According to HSE06, disilver sulfide [P2₁2₁2₁] has a calculated Eg (direct) of 0.08 eV, a calculated band gap in the presence of spin-orbit coupling of 0.07 eV and a calculated lowest direct bandgap including spin-orbit interaction of 0.07 eV. In experiments on Ag2S (P21/c), the band gap is 0.92 eV and the band gap is 1.0 eV (300 K).
According to PET-OMat-S (machine-learned potential), WTiSi₃C₅ [P3m1] has an enthalpy of formation of 0.0 eV/atom.